| formula | space group | case | method | remark | result |
|---|---|---|---|---|---|
| RbScSSe | R3m | - | HSE06 hybrid DFT | - | bulk elastic modulus 47 GPa |
| LaNiZnGe₂ | P4/nmm | - | r2SCAN meta-GGA | - | 11 component of the elastic stiffness tensor in Voigt notation 178 GPa; 12 component of the elastic stiffness tensor in Voigt notation 47.9 GPa; 13 component of the elastic stiffness tensor in Voigt notation 73.4 GPa; 33 component of the elastic stiffness tensor in Voigt notation 153 GPa; 44 component of the elastic stiffness tensor in Voigt notation 67.8 GPa; 66 component of the elastic stiffness tensor in Voigt notation 47.0 GPa |
| Mg₈Ni₂Pt | C2/m | - | r2SCAN meta-GGA | - | calculated band gap 0.0 eV |
| Au₃Zn | R-3m | - | r2SCAN meta-GGA | - | net magnetic moment μ 0.0 μB/atom |
| gallium phosphide | P4₂/mnm | - | r2SCAN meta-GGA | - | average longitudinal optical (LO) phonon energy 48 meV |
| Ge₃₃.₃₃O₆₆.₆₇ glass (at.%) | - | silver in an interstitial position, ⟨…⟩ over sites | r2SCAN meta-GGA | the same calculation in HSE06 failed its lab check; a learned potential made the glass | transition level ε(2+/+) measured from the VBM -0.47 eV; transition level ε(+/0) measured from the VBM 3.66 eV; transition level ε(0/−) measured from the VBM 3.00 eV; transition level ε(+/−) measured from the VBM 3.33 eV |
| C20H32O2Si4 | P-1 | - | r2SCAN+rVV10 | - | energy separation between the two highest valence bands 0.01 eV |
| Zr₅Se₈ | R-3m | - | DFT (PBEsol) | - | cell volume per atom 23 Å³ per atom |
| Mg₄RhAu₂ | R-3m | - | r2SCAN meta-GGA | metallic, and in good metals electrons carry most of the heat | bulk/shear modulus ratio 2.34; longitudinal wave velocity 4.12 km/s; v_t 2.15 km/s; average elastic wave velocity v_m 2.40 km/s; Debye characteristic temperature 272 K; κ_L,min 0.68 W/mK |
| HfZr3BN3 | Pm-3m | - | r2SCAN meta-GGA | - | mass density 8.40 g/cm³; energy above the lowest-energy combination of other phases 46 meV per atom; cohesive energy (E_coh) 7.15 eV/atom; DOS(E_F) 0.29 per eV per atom |
| La₂P₃N₇ | C2/c | free holes | HSE06 + spin-orbit coupling | - | S (300 K, doping 1e+18 cm⁻³) 608 μV K⁻¹; S (300 K, doping 1e+19 cm⁻³) 413 μV K⁻¹; S (300 K, doping 1e+20 cm⁻³) 242 μV K⁻¹; S (300 K, doping 1e+21 cm⁻³) 128 μV K⁻¹ |
| Sc₂CF₂ | P-3m1 | - | HISS+SOC | doubtful | direction-averaged hole mass m_h (harmonic mean) 1.025 m_0 |
| Fm-3m Ar(100) on Pnma CsPbBr3(010) | - | - | r2SCAN+rVV10 | - | work of separation 0.117 J/m^2; shortest distance across the interface 3.72 Å; interface dipole barrier -0.0717 eV |
| YSc₂ZrAs₄ | P2/m | - | r2SCAN meta-GGA | - | real part of the dielectric constant at a wavelength of 633 nm 9.9; dielectric loss factor ε″ at 633 nm wavelength 10 |
| Ba₂InSi | Amm2 | - | r2SCAN meta-GGA | - | shear modulus μ 15.0 GPa; Young modulus 37.7 GPa; Poisson's ratio (μ) 0.26; mass density 4.70 g/cm³; bulk modulus 25.0 GPa; universal anisotropy 0.87 |
| LaScO₃(001) grown on cubic SrZrO₃(110) | - | - | r2SCAN+rVV10 | - | work of separation 3.14 J/m^2; shortest distance across the interface 2.07 Å |
| ordered Hf₀.₇₅Zr₀.₂₅O₂ | P1 | - | r2SCAN meta-GGA | - | bulk elastic modulus 218 GPa |
| ScMg₃Pd₃ | R3m | - | r2SCAN meta-GGA | - | CIE L* 84; color coordinate a* 2; b* value 11; C* (CIELAB color) 11 |
| Hf2Ir6B | Fm-3m | - | r2SCAN meta-GGA | - | mass density 19.39 g/cm³; energy above the lowest-energy combination of other phases -133 meV per atom; cohesive energy (E_coh) 7.77 eV/atom; DOS(E_F) 0.34 per eV per atom |
| FeCr₂IrO₈ | Cmmm | - | r2SCAN+U | - | absolute value of the spin moment μ_S at the Fe site (SOC included) 3.89 μB; absolute value of the spin moment μ_S at the Cr site (SOC included) 1.88 μB; absolute value of the spin moment μ_S at the O site (SOC included) 0.15 μB; net spin magnetic moment including spin–orbit interaction 1.32 μB per formula unit |
| (001)-oriented Ru₅Pt₄ surface | I4/mmm | 5.7 Å thick film | r2SCAN meta-GGA | - | DOS near E_F (about ±0.2 eV) 1.154 states/eV per atom |
| C₄₄H₂₄N₄ | P-1 | - | r2SCAN+rVV10 | - | electron density-of-states effective mass 3.3 m_0; effective density of states in the conduction band at 300 K 1.5e+20 per cm³; gap to the next-higher conduction band 1.95 eV; m_h* 11 m_0; hole density-of-states effective mass 6.9 m_0; effective density of states for holes at T = 300 K 4.5e+20 per cm³ |
| MgCoGeO₄ | Imma | - | r2SCAN+U | - | cell volume per atom 10 Å³ per atom |
| Gd8Nb7VO32 | C2 | - | r2SCAN meta-GGA | - | formation energy per atom -3.4 eV/atom |